Calculated properties

According to DFT-r2SCAN, La4O4Se3 [Amm2] (at a temperature of 300 K) has a median v_g of heat-carrying phonons along the direction of lowest κ of 1.9 km/s and a median phonon scattering time for heat-carrying modes in the direction of poorest heat conduction of 24 ps. At the DFT-r2SCAN level, SrCuCr2O8 [P-1] (at a temperature of 300 K) shows a median v_g of heat-carrying phonons along the direction of lowest κ of 1.1 km/s and a median phonon scattering time for heat-carrying modes in the direction of poorest heat conduction of 1.1 ps. At the DFT-r2SCAN level, TlBS3 [P21/c] (at a temperature of 300 K) shows a median v_g of heat-carrying phonons along the direction of lowest κ of 0.88 km/s and a median phonon scattering time for heat-carrying modes in the direction of poorest heat conduction of 4.3 ps. According to r²SCAN+rVV10, InSiTe3 [C2/m] (at a temperature of 300 K) has a median speed of heat-carrying phonons along the highest-κ direction of 1.8 km/s and a median lifetime of phonons carrying heat along the best-conducting direction of 19 ps. According to DFT-r2SCAN, CaB2S4 [Cccm] (at a temperature of 300 K) has a median speed of heat-carrying phonons along the highest-κ direction of 3.6 km/s and a median lifetime of phonons carrying heat along the best-conducting direction of 4.6 ps. At the r²SCAN+rVV10 level, alpha-stannous oxide [P4/nmm] (at a temperature of 300 K) shows a median v_g of heat-carrying phonons along the direction of lowest κ of 1.4 km/s. At the r²SCAN+rVV10 level, Ca3SnSe4 [P4/mmm] (at a temperature of 300 K) shows a median speed of heat-carrying phonons along the highest-κ direction of 1.7 km/s and a median lifetime of phonons carrying heat along the best-conducting direction of 4.6 ps. According to DFT-r2SCAN, ErBi2O4I [P4/mmm] (at 300 K) has a median v_g of heat-carrying phonons along the direction of lowest κ of 1.6 km/s and a median phonon scattering time for heat-carrying modes in the direction of poorest heat conduction of 42 ps. According to DFT-r2SCAN, AuPO4 [C2/c] (at 300 K) has a median v_g of heat-carrying phonons along the direction of lowest κ of 1.5 km/s and a median phonon scattering time for heat-carrying modes in the direction of poorest heat conduction of 24 ps. At the r²SCAN+U+rVV10 level, MoOF3 (molybdenum oxide trifluoride) [Cm] (at a temperature of 300 K) shows a median speed of heat-carrying phonons along the highest-κ direction of 2.6 km/s and a median lifetime of phonons carrying heat along the best-conducting direction of 2.8 ps. At the DFT-r2SCAN level, GdBi2O4I [P4/mmm] (at a temperature of 300 K) shows a median v_g of heat-carrying phonons along the direction of lowest κ of 1.5 km/s and a median phonon scattering time for heat-carrying modes in the direction of poorest heat conduction of 43 ps. According to DFT-r2SCAN, La5O2NS4 [C2/m] (at a temperature of 300 K) has a median v_g of heat-carrying phonons along the direction of lowest κ of 1.9 km/s and a median phonon scattering time for heat-carrying modes in the direction of poorest heat conduction of 20 ps. According to r²SCAN+U, SrV2O5 [Pmmn] (at a temperature of 600 K) has a median speed of heat-carrying phonons along the highest-κ direction of 2.5 km/s and a median lifetime of phonons carrying heat along the best-conducting direction of 3.5 ps. At the r²SCAN+rVV10 level, AlSiSe3 [P-31m] (at 300 K) shows a median speed of heat-carrying phonons along the highest-κ direction of 2.6 km/s and a median lifetime of phonons carrying heat along the best-conducting direction of 16 ps. According to DFT-r2SCAN, RbLaO2 [R-3m] (at a temperature of 300 K) has a median speed of heat-carrying phonons along the highest-κ direction of 2.0 km/s and a median lifetime of phonons carrying heat along the best-conducting direction of 5.1 ps. According to DFT-r2SCAN, Zn3InAlO6 [R3m] (at a temperature of 300 K) has a median v_g of heat-carrying phonons along the direction of lowest κ of 2.6 km/s and a median phonon scattering time for heat-carrying modes in the direction of poorest heat conduction of 58 ps. At the DFT-r2SCAN level, BaTm2O4 [Pnma] (at a temperature of 300 K) shows a median speed of heat-carrying phonons along the highest-κ direction of 2.0 km/s and a median lifetime of phonons carrying heat along the best-conducting direction of 8.0 ps. According to DFT-r2SCAN, SrAuScS3 [P21/m] (at a temperature of 300 K) has a median v_g of heat-carrying phonons along the direction of lowest κ of 1.2 km/s and a median phonon scattering time for heat-carrying modes in the direction of poorest heat conduction of 9.7 ps. According to r²SCAN+U, VO2 [I4/m] (at 300 K) has a median speed of heat-carrying phonons along the highest-κ direction of 3.8 km/s and a median lifetime of phonons carrying heat along the best-conducting direction of 8.9 ps. According to DFT-r2SCAN, Ca2Sc2Si2O [I4/mmm] (at 300 K) has a median v_g of heat-carrying phonons along the direction of lowest κ of 2.7 km/s and a median phonon scattering time for heat-carrying modes in the direction of poorest heat conduction of 18 ps. According to DFT-r2SCAN, LiGaW2O8 [P2/c] (at a temperature of 300 K) has a median speed of heat-carrying phonons along the highest-κ direction of 2.0 km/s and a median lifetime of phonons carrying heat along the best-conducting direction of 6.1 ps. At the DFT-r2SCAN level, ordered Sc2Se2.5S0.5 [C2/m] (at a temperature of 600 K) shows a median v_g of heat-carrying phonons along the direction of lowest κ of 1.6 km/s and a median phonon scattering time for heat-carrying modes in the direction of poorest heat conduction of 11 ps. At the DFT-r2SCAN level, WAl4 [Cm] (at 300 K) shows a median v_g of heat-carrying phonons along the direction of lowest κ of 2.5 km/s and a median phonon scattering time for heat-carrying modes in the direction of poorest heat conduction of 14 ps. At the DFT-r2SCAN level, Na2Zn(PO4)(OH) [P21/c] (at a temperature of 300 K) shows a median v_g (heat carriers) of 2.5 km/s. According to r²SCAN+rVV10, Cs2CoFeS4 [Fddd] (at a temperature of 300 K) (remark: These force constants put the top of the spectrum at 387 cm⁻¹, where frozen waves give 444, so the fit is doubtful) has a median speed of heat-carrying phonons along the highest-κ direction of 1.9 km/s and a median lifetime of phonons carrying heat along the best-conducting direction of 2.1 ps. According to r²SCAN+rVV10, NaSmTe2 [R-3m] (at a temperature of 300 K) has a median speed of heat-carrying phonons along the highest-κ direction of 1.1 km/s and a median lifetime of phonons carrying heat along the best-conducting direction of 12 ps. According to DFT-r2SCAN, LaAsP4 [P21/m] (at 600 K) has a median v_g of heat-carrying phonons along the direction of lowest κ of 1.5 km/s and a median phonon scattering time for heat-carrying modes in the direction of poorest heat conduction of 8.7 ps. According to r²SCAN+U+rVV10, VMoO5 [P4/n] (at 600 K) has a median speed of heat-carrying phonons along the highest-κ direction of 2.3 km/s and a median lifetime of phonons carrying heat along the best-conducting direction of 4.6 ps. According to DFT-r2SCAN, Nd3AgSiS7 [P63] (at a temperature of 300 K) has a median speed of heat-carrying phonons along the highest-κ direction of 1.8 km/s and a median lifetime of phonons carrying heat along the best-conducting direction of 10 ps. According to DFT-r2SCAN, IrS2 (iridium(IV) sulfide) [Pnma] (at a temperature of 600 K) has a median v_g of heat-carrying phonons along the direction of lowest κ of 2.2 km/s and a median phonon scattering time for heat-carrying modes in the direction of poorest heat conduction of 24 ps. At the r²SCAN+rVV10 level, Ba2OTe [P4/nmm] (at a temperature of 600 K) shows a median speed of heat-carrying phonons along the highest-κ direction of 1.4 km/s and a median lifetime of phonons carrying heat along the best-conducting direction of 4.1 ps. According to r²SCAN+rVV10, MnNb2S6 [C2/m] (at 300 K) has a median v_g of heat-carrying phonons along the direction of lowest κ of 1.6 km/s and a median phonon scattering time for heat-carrying modes in the direction of poorest heat conduction of 68 ps.